Formula, Space group, Method, Energy above the convex hull [meV/atom], E_coh per atom [eV per atom], Theoretical density [g/cm3], Spin-orbit-corrected formation energy per atom [eV per atom]
BaLa2IrO8, No. 10, r2SCAN meta-GGA, 44, 5.68, 7.44, -2.372
HgCaSrAs2, No. 36, r2SCAN+rVV10, 0.0, 3.29, 6.07, -1.098